| formula | symmetry | system | functional | remark | ΔE_f [eV] |
|---|---|---|---|---|---|
| InGa4PSb4 | R3m | neutral In-on-Sb antisite (site 2 of 4), 30-atom cell, from the pure elements | HSE06 | doubtful: it includes the strain energy of another functional's geometry | 1.82 |